tetragonal Ca<sub>4</sub>GeAs in P4/mmm
functional: r²SCAN
R at λ = 450 nm: 31 %
R at λ = 550 nm: 30 %
R at λ = 633 nm: 27 %
R at λ = 650 nm: 27 %

InSb3S6 in Cmc21
functional: r²SCAN+rVV10 shifted to the HSE06 gap
computed absorption edge offset above E<sub>g</sub>: 0.04 eV
lowest photon energy with direct absorption coefficient α<sub>dir</sub> ≥ 10 μm⁻¹: 2.43 eV
absorption coefficient at 589 nm from direct transitions: 1.9 per μm
photovoltaic efficiency limit of a 0.5 μm film from direct optical transitions: 20.9 %

monoclinic Sc<sub>6</sub>TeSe<sub>3</sub>S<sub>2</sub> in C2/m
functional: r²SCAN
Sc 3d orbital occupancy per atom: 2.0
Sc 3d-band center vs. E<sub>F</sub> (occupied states): -3.21 eV
Te 5s orbital occupancy per atom: 1.7
Te 5s-band center vs. E<sub>F</sub> (occupied states): -13.02 eV
Te 5p orbital occupancy per atom: 4.7
Te 5p-band center vs. E<sub>F</sub> (occupied states): -4.55 eV

single-layer tin monoxide in contact with niobium nitride (100)
functional: r²SCAN+rVV10 with HSE06 band edges
remark: the sheet didn't stay whole; this method failed a lab check: a barrier's change between two contacts, against spectra
electron barrier height: 1.42 eV
hole barrier height: 2.57 eV

NiAs-type aluminum arsenide, substitutional chlorine impurity at the arsenic site (Cl<sub>As</sub>), 1 in 18
functional: SevenNet-0 (machine-learned potential)
substitution energy E<sub>sub</sub>: -0.49 eV

tetragonal CdKRbF<sub>4</sub> in I4mm
functional: r²SCAN
mean atoms-in-molecules (AIM) basin volume for Rb: 26.1 Å^3
mean atoms-in-molecules (AIM) basin volume for K: 21.1 Å^3
mean atoms-in-molecules (AIM) basin volume for Cd: 13.5 Å^3
mean atoms-in-molecules (AIM) basin volume for F: 16.9 Å^3

tetragonal ordered Mg<sub>0.5</sub>Zn<sub>0.5</sub>SnAs<sub>2</sub> in I-4
functional: HSE06+SOC
σ<sub>aa</sub>/τ at zero doping and T = 600 K: 0.00039 ×10¹⁸ per Ω m s
σ<sub>aa</sub>/τ at zero doping and T = 900 K: 0.015 ×10¹⁸ per Ω m s
intrinsic σ/τ along c at 600 K: 0.00038 ×10¹⁸ per Ω m s
intrinsic σ/τ along c at 900 K: 0.014 ×10¹⁸ per Ω m s

tetragonal CuPt<sub>2</sub>Hf in I4/mmm
functional: r²SCAN
plasma frequency ω<sub>p</sub>: 5.04 eV
square root of the mean-square Fermi velocity: 6.55 ×10⁵ m/s
resistivity–mean free path product (ρλ): 13.5 ×10⁻¹⁶ Ω m²
min. plasma freq.: 4.18 eV
largest principal plasma frequency: 6.43 eV
ρ<sub>0λ</sub> along the best axis: 8.29 ×10⁻¹⁶ Ω m²

orthorhombic SrBa<sub>2</sub>O<sub>3</sub> in Fddd, (103) slab, outermost layer SrBa2O3, subsurface SrBa2O3, from the bulk band edges
functional: HSE
E<sub>vac</sub> − E<sub>VBM</sub>: 4.09 eV

tetragonal HfSc<sub>2</sub>Ge<sub>2</sub> in P4/mbm
functional: r²SCAN
minimum Ge–Ge interatomic distance: 2.74 Å
Hf–Ge nearest-neighbor distance: 2.77 Å
Sc–Ge nearest-neighbor distance: 2.77 Å

LiScPaS4 in Imma
functional: HSE
computed E<sub>gap</sub>: 1.39 eV

monoclinic Ti<sub>2</sub>Sc<sub>2</sub>O<sub>7</sub> in C2/m
functional: r²SCAN
static dielectric constant κ: 15.1

monoclinic gallium(III) sulfide (Ga<sub>2</sub>S<sub>3</sub>) in P2<sub>1</sub>/c
functional: r²SCAN
energy offset between the first and second valence bands: 0.02 eV

Li2TaO3 in Fddd
functional: r²SCAN
hull distance: 103 meV atom⁻¹
cohesive energy (E<sub>coh</sub>): 5.84 eV per atom
density: 7.05 g/cm^3
E<sub>form</sub> (SOC): -2.563 eV per atom

orthorhombic FeO<sub>4</sub>N in Pna2<sub>1</sub>, (010) slab
functional: r²SCAN+U+rVV10
surface energy γ: 0.16 J m-2

MgBi2O6 in P42/mnm, +2% uniaxial strain along [001]
functional: N12
softest optical mode frequency at q = 0 (negative if unstable): 53.52 cm^-1

GaSnSe2 in P3m1, (11-21) surface
functional: r²SCAN+rVV10
remark: may be polar
surface energy γ: 0.53 J m-2

tetragonal silver indium sulfide, +4.5% shear strain between [100] and [001]
functional: r²SCAN
energy relative to the unstrained structure: 3.284 meV atom⁻¹
shear stress: 0.955 GPa

Y2Zr2O7 in Fd-3m
functional: r²SCAN
heat of formation: -3.78 eV per atom
measured: Y2Zr2O7 (Fm-3m): formation enthalpy -985.18 kcal/mol (298 K)

monoclinic SnIn<sub>4</sub>Co<sub>2</sub>Zr<sub>4</sub> in P2/m
functional: r²SCAN
C11: 181 GPa
C12: 57.2 GPa
C13: 61.8 GPa
C22: 173 GPa
C23: 70.3 GPa
C33: 177 GPa

PdAg7 in Fm-3m
functional: SG4
average volume per atom: 16.3 Å^3/atom

orthorhombic rubidium ruthenate (Rb<sub>2</sub>RuO<sub>4</sub>) in Pnma, (010) slab, outermost layer O, subsurface Rb<sub>2</sub>RuO<sub>2</sub>, from the bulk band edges
functional: r²SCAN
E<sub>vac</sub> − E<sub>VBM</sub>: 4.55 eV

tetragonal ZrGaSbO<sub>6</sub> in P4<sub>2</sub>nm
functional: r²SCAN
remark: signs depend on the cell's orientation
electronic EO coefficient r<sub>33</sub>^el: -0.26 pm/V
electronic EO coefficient r<sub>13</sub>^el: 0.07 pm/V
electronic EO coefficient r<sub>51</sub>^el: 0.07 pm/V

orthorhombic SnCrAgS<sub>4</sub> in Imma
functional: r²SCAN
C11: 115 GPa
C12: 46.4 GPa
C13: 60.3 GPa
C22: 139 GPa
C23: 68.4 GPa
C33: 108 GPa